Simulation summary

Within vdW-DF-cx, MgSnAt4 [C2/m] is found to have a computed minimum direct band gap of 1.721 eV.
Within r2SCAN with HSE06 band edges, the Ge self-interstitial (Ge_i) in GeSi2O6 [C2/c] (under the most favorable growth conditions for the defect) (remark: further charges may be stable) is found to have a formation energy with the Fermi level at midgap of 1.81 eV.
Within r2SCAN+rVV10, AlInP2(112) [zincblende (110)] on a ZnSnAs2(110) substrate, lattice match 3 is found to have a separation work of 1.71 J m⁻², a minimum distance across the interface of 2.35 Å and an interface dipole energy of 0.00 eV.
a-Si-Mg-Al-O (cation ratio Si:Mg:Al = 50:27:23) was studied in r2SCAN+rVV10 (remark: a learned potential made the glass; this method failed its lab check; its conductivities tend to be low), where its k_AF (T = 300 K) equals 1.06 W/(m K) and its thermal diffusivity at 300 K equals 0.501 mm²/s.